Calculated properties

| compound | symmetry | theory | result |
|---|---|---|---|
| rhombohedral Gd₆WO₁₂ | No. 148 | r2SCAN | unit cell volume (hexagonal axes, 57 atoms) 803.1 Å³; volume per atom 14.09 Å³ |
| Ag2InSb | P4/mmm | PET-OMat-S (machine-learned potential) | unit cell volume 88.77 Å³; number of atoms in the cell 4 |
| monoclinic Cs₂Pd₆Tl₃Pb₇ | No. 6 | r²SCAN+rVV10 | volume of the unit cell (18 atoms) 477.7 Å³ |
| monoclinic Ti₃WAl₄ | No. 5 | MACE-MPA-0 (machine-learned potential) | unit cell volume (Z = 2) 251.7 Å³ |
| orthorhombic ZnPb₄SSe₄ | No. 44 | r2SCAN | cell volume V (20 atoms) 540.2 Å³ |
| tetragonal TaNbMnRu₃ | No. 139 | PBEsol | volume of the conventional unit cell (Z = 4) 354.9 Å³ |
| tetragonal LaAgIn₃ | No. 107 | r2SCAN | cell volume V 256.1 Å³; number of atoms in the cell 10 |
| GaInAsSb | R3m | LDA | conventional cell volume (hexagonal axes) 332.6 Å³; number of formula units Z 3 |